We ran r²SCAN+rVV10 on BaICl (space group Pnma) and found that its electron effective mass m$_e$* along the b direction is 0.49 m0, its m$_e$* along a is 0.49 m0 and its electron effective mass along c is 0.60 m0.